Calculated properties

- La2Rh3AuSb4 [C222], calcium substituting for lanthanum (Ca_La), 1 in 6: DFT-PBEsol density of states within about 0.4 eV of the Fermi level 0.512 states/eV per atom
- Ag2CuAl2 [R3m], neutral Ag vacancy (next to 9 Ag and 3 Cu), 35-atom cell: DFT-r2SCAN density of states within about 0.4 eV of the Fermi level 0.294 states/eV per atom
- AlGeTe3, bismuth substituting for germanium (Bi_Ge) in a sheet, 1 in 4: DFT-PBEsol density of states within about 0.4 eV of the Fermi level 0.376 states/eV per atom
- BaIrIn4 [Pmma], gallium substituting for indium (Ga_In) (next to 2 Ir), 1 in 16: DFT-HSE06 density of states within about 0.4 eV of the Fermi level 0.296 states/eV per atom
- Mn4Ir7Ge6 [Im-3m], Mg substituting for Mn, 1 in 8: r²SCAN+rVV10 (remark: not the ground state) density of states within about 0.4 eV of the Fermi level 0.423 states/eV per atom, spin polarisation near the Fermi level 27.62 %, net spin moment of the cell 32.36 μB, largest spin moment on one atom 4.252 μB
- Fe4PdNi7 [P-1], neutral nickel on the iron site (Ni_Fe) (next to 3 Fe, 8 Ni and 1 Pd), 24-atom cell: DFT-HSE06 density of states within about 0.4 eV of the Fermi level 0.290 states/eV per atom, spin polarisation near the Fermi level -31.16 %, net spin moment of the cell 35.62 μB, largest spin moment on one atom 3.425 μB
- Y2FeCoGe4 [C2], +1.5% biaxial strain in the (001) plane: HISS density of states within about 0.4 eV of the Fermi level 0.390 states/eV per atom
- Sr2PtNi3Ge4 [C222], copper substituting for nickel (Cu_Ni) (4-fold site), 1 in 9: DFT-PBEsol density of states within about 0.4 eV of the Fermi level 0.540 states/eV per atom
- Sc4RhZnGa2 [R-3m], neutral vacancy on the gallium sublattice (V_Ga), 32-atom cell: DFT-PBEsol density of states within about 0.4 eV of the Fermi level 0.627 states/eV per atom
- URuB4 [Cmmm]: DFT-PBEsol density of states within about 0.4 eV of the Fermi level 0.927 states/eV per atom
- Ti3Ni4Ge4 [Immm]: DFT-PBEsol density of states within about 0.4 eV of the Fermi level 0.602 states/eV per atom
- Ni3Si [Pm-3m], V substituting for Ni, 1 in 24: DFT-HSE06 density of states within about 0.4 eV of the Fermi level 0.202 states/eV per atom, spin polarisation near the Fermi level 23.99 %, net spin moment of the cell 12.77 μB, largest spin moment on one atom 1.171 μB
- Ca2Sc3O6 [C2/m]: HISS density of states within about 0.4 eV of the Fermi level 0.214 states/eV per atom
- Ir6Cu6Al11Ga [P1], close pair: DFT-r2SCAN density of states within about 0.4 eV of the Fermi level 0.087 states/eV per atom
- Ge2Si3C2 [R3m], at 2 GPa: DFT-HSE06 density of states within about 0.4 eV of the Fermi level 0.102 states/eV per atom
- WInO4 [Cmmm]: r²SCAN+SOC density of states within about 0.4 eV of the Fermi level 0.238 states/eV per atom
- L10 NiPt [P4/mmm], Zn substituting for Ni, 1 in 16: r²SCAN+rVV10 density of states within about 0.4 eV of the Fermi level 0.991 states/eV per atom, spin polarisation near the Fermi level -59.19 %, net spin moment of the cell 19.48 μB, largest spin moment on one atom 1.025 μB
- AlB2 [P6/mmm]: SCAN density of states within about 0.4 eV of the Fermi level 0.125 states/eV per atom
- Ir2RhCu21 [P2/m]: EV93 density of states within about 0.4 eV of the Fermi level 0.497 states/eV per atom
- Cd3SnS4 [P4/mmm], phosphorus substituting for sulfur (P_S) (next to 5 Cd and 1 Sn), 1 in 16: r²SCAN+SOC (remark: doubtful) density of states within about 0.4 eV of the Fermi level 0.138 states/eV per atom
- Ti4Ru2NiAl9 [P4mm]: HSE12s density of states within about 0.4 eV of the Fermi level 0.498 states/eV per atom
- TaW3Se8 [Imm2], +1% uniaxial strain along [100]: r²SCAN+rVV10 density of states within about 0.4 eV of the Fermi level 0.252 states/eV per atom
- NiPd7B4 [Cm], -2.4% uniaxial strain along [001], other dimensions held: DFT-r2SCAN density of states within about 0.4 eV of the Fermi level 0.267 states/eV per atom, energy relative to the unstrained cell 7.361 meV/atom, uniaxial stress, positive in tension -8.168 GPa
- TiTa6W5 [Immm], neutral titanium on the tantalum site (Ti_Ta) (next to 1 Ti and 7 W), 24-atom cell: DFT-r2SCAN density of states within about 0.4 eV of the Fermi level 0.915 states/eV per atom
- HfMoO4 [Cmmm]: DFT-PBEsol density of states within about 0.4 eV of the Fermi level 0.366 states/eV per atom, spin polarisation near the Fermi level 92.12 %, largest spin moment on one atom 1.252 μB
- SrMgNiPdSi2 [Cm]: DFT-PBEsol density of states within about 0.4 eV of the Fermi level 0.450 states/eV per atom, energy relative to the P2/m order 13.70 meV/atom
- Co10Ni5Pt [Immm]: DFT-r2SCAN density of states within about 0.4 eV of the Fermi level 0.888 states/eV per atom, spin polarisation near the Fermi level -69.77 %, largest spin moment on one atom 1.969 μB, energy of mixing from Co5Pt3 and Co5Ni3 in the Cmmm structure 0.785 meV/atom
- Ca4GaP [P4/mmm], aluminum substituting for gallium (Al_Ga), 25% Al: DFT-HSE06 density of states within about 0.4 eV of the Fermi level 0.292 states/eV per atom
- Sc3Ni8Sn [Cm], neutral vacancy on the nickel sublattice (V_Ni) (site 1 of 4), 36-atom cell: DFT (LDA) density of states within about 0.4 eV of the Fermi level 0.876 states/eV per atom
- V2Ta3Nb2C7 [R3m], oxygen substituting for carbon (O_C) (site 3 of 7), 4.76% O: rev-vdW-DF2 density of states within about 0.4 eV of the Fermi level 0.385 states/eV per atom
- Ir5Rh3 [Cmmm]: optB88-vdW density of states within about 0.4 eV of the Fermi level 1.101 states/eV per atom
- Ti4TaNb3C8 [C2/m], neutral Nb-on-Ti antisite (site 2 of 2), 48-atom cell: BEEF-vdW density of states within about 0.4 eV of the Fermi level 0.321 states/eV per atom